DFT results

| Crystal | Space group | Theory | Result |
|---|---|---|---|
| beta-tin(II) telluride | - | DFT-PBEsol | volume of the unit cell 247.5 Å³; number of atoms in the cell 8 |
| Y2Co4AlGa3 | Amm2 | DFT-r2SCAN | unit cell volume (20 atoms) 318.3 Å³ |
| face-centered cubic platinum | - | DFT-r2SCAN | volume of the unit cell 61.16 Å³; number of atoms in the cell 4 |
| yttrium platinum telluride (Y2Pt2Te5) | P42/m | r2SCAN+rVV10 | cell volume V 521.6 Å³; number of atoms in the cell 18; volume per atom 28.98 Å³ |
| manganese nickel zinc carbide (Mn2NiZnC) | P4/mmm | vdW-DF2 | cell volume V 59.92 Å³; number of atoms in the cell 5 |
| PtRh2 | I4/mmm | DFT-PBEsol | volume of the conventional unit cell (6 atoms) 84.06 Å³; volume per atom 14.01 Å³ |
| CuAu-ordered GaInP2 | - | DFT-PBEsol | unit cell volume 90.54 Å³; number of formula units Z 1 |
| Zn3Ni3Pt3Zr2Hf | Imm2 | DFT-r2SCAN | volume of the unit cell (Z = 2) 365.7 Å³ |
| Mn2Fe3Ga3 intermetallic | Pmmm | DFT-r2SCAN | cell volume V (Z = 1) 104.9 Å³ |
| 4Hc-TaSe2 | P63mc | r2SCAN+rVV10 | unit cell volume (Z = 4) 267.6 Å³ |
| AlTi4AsN2 | P-6m2 | DFT-r2SCAN | conventional cell volume 104.0 Å³; number of atoms in the cell 8 |
| Ta2NbW3 intermetallic | Cmmm | PET-OMAD-S (machine-learned potential) | unit-cell volume 198.3 Å³; number of formula units Z 2 |